DFT results

With r2SCAN meta-GGA, we obtain for Ra2La2Cu2Ti2O11 (space group P4/mmm) a unit cell volume of 252.3 Å³ and a number of formula units Z of 1.
With r2SCAN meta-GGA, we obtain for HfAlSi (space group Cmcm) a unit cell volume (12 atoms) of 202.9 Å³.
Calculations on Ca5Si2N6 (space group C2/c) with r²SCAN+rVV10 yield a cell volume (Z = 4) of 730.1 Å³.
Calculations on ErIr2Si2 (space group P4/nmm) with DFT (PBE) yield a volume of the unit cell of 166.5 Å³ and a number of formula units Z of 2.
With r2SCAN meta-GGA, we obtain for Ti2Si5 (space group Pmmn) a unit-cell volume (14 atoms) of 201.9 Å³.
With r2SCAN meta-GGA, we obtain for Ba2Cu2O5 (space group Pbam) a cell volume of 250.4 Å³ and a number of formula units Z of 2.
With r2SCAN meta-GGA, we obtain for YbWO4 (space group Pbcn) a volume of the conventional unit cell (24 atoms) of 318.0 Å³ and a volume per atom of 13.25 Å³.
Calculations on cadmium diarsenide (CdAs2) (space group I4_122) with r2SCAN meta-GGA yield a cell volume V of 305.4 Å³ and a number of atoms in the cell of 12.
Calculations on YPd6Sb (space group P4/mmm) with DFT (PBEsol) yield a cell volume (Z = 1) of 129.7 Å³.
With r²SCAN+U, we obtain for BaFe2(PO4)2 (space group P1) a unit cell volume (Z = 1) of 161.6 Å³.
With MACE-MPA-0 (machine-learned potential), we obtain for GaAlPAs (space group Cm) a volume of the conventional unit cell of 530.6 Å³, a number of atoms in the cell of 24 and a volume per atom of 22.11 Å³.
With PET-MAD-S 1.6 (machine-learned potential), we obtain for HfZr2TiO8 (space group Cmmm) a volume of the conventional unit cell of 291.7 Å³ and a number of formula units Z of 2.
Calculations on NaPSe2 (space group R3m) with r²SCAN-L yield a cell volume V (hexagonal axes) of 263.0 Å³ and a number of formula units Z of 3.
Calculations on potassium iodate (KIO3) (space group Pna2_1) with r2SCAN meta-GGA yield a unit cell volume (Z = 4) of 358.2 Å³.
Calculations on Cd8S6TeSe (space group Pm) with HSE06 hybrid DFT yield a cell volume of 433.2 Å³ and a number of atoms in the cell of 16.
With r2SCAN meta-GGA, we obtain for Zn16Zr15TiN32 (space group Pm) a conventional cell volume of 858.2 Å³ and a number of formula units Z of 1.
Calculations on CaPd3B (space group Pm-3m) with PET-OMat-S (machine-learned potential) yield a unit-cell volume (Z = 1) of 79.93 Å³ and a volume per atom of 15.99 Å³.
Calculations on RbS (space group Pbam) with r²SCAN+rVV10 yield a cell volume V (8 atoms) of 229.5 Å³ and a volume per atom of 28.69 Å³.
Calculations on Sr4RhAu (space group P4/mmm) with r2SCAN meta-GGA yield a unit cell volume (Z = 1) of 206.7 Å³.
With SevenNet-0 (machine-learned potential), we obtain for Pb3ZrSn2O9 (space group Cmmm) a volume of the conventional unit cell (Z = 2) of 431.3 Å³ and a volume per atom of 14.38 Å³.
Calculations on gallium monophosphide (GaP) (space group R-3m) with DFT (PBE) yield a unit cell volume (hexagonal axes, 12 atoms) of 257.0 Å³.
With r2SCAN meta-GGA, we obtain for TlSrLaCuO5 (space group P4mm) a conventional cell volume of 125.9 Å³, a number of formula units Z of 1 and a volume per atom of 13.99 Å³.
With r2SCAN meta-GGA, we obtain for Sc2Pt6Zn11 (space group R-3m) a unit cell volume (hexagonal axes) of 873.8 Å³ and a number of formula units Z of 3.
Calculations on SrSnSi (space group C2/m) with r2SCAN meta-GGA yield a cell volume of 346.8 Å³ and a number of atoms in the cell of 12.
With DFT (PBEsol), we obtain for ScAlPAs (space group Cc) a conventional cell volume of 381.1 Å³ and a number of formula units Z of 4.
Calculations on YLuW2N6 (space group C2/c) with HSE06 hybrid DFT yield a cell volume V (Z = 4) of 611.4 Å³.
Calculations on Y2BiO5 (space group P2_1/c) with r²SCAN+rVV10 yield a unit cell volume of 467.2 Å³ and a number of formula units Z of 4.
Calculations on Ir2PdZn3 (space group P4/mmm) with HSEsol yield a conventional cell volume of 80.16 Å³ and a number of atoms in the cell of 6.
With HSE06 hybrid DFT, we obtain for Rb2BaO2 (space group P-3m1) a unit cell volume (Z = 1) of 137.6 Å³ and a volume per atom of 27.52 Å³.
Calculations on Ag3Hg2Ga3Te8 (space group P-4) with r²SCAN+rVV10 yield a volume of the conventional unit cell (Z = 1) of 500.2 Å³.
With r2SCAN meta-GGA, we obtain for α-ZnP2 (space group P43212) a unit cell volume (Z = 8) of 471.8 Å³.
With PET-OMAD-S (machine-learned potential), we obtain for α-stannous sulfide (space group Pnma) a unit-cell volume of 185.6 Å³, a number of atoms in the cell of 8 and a volume per atom of 23.20 Å³.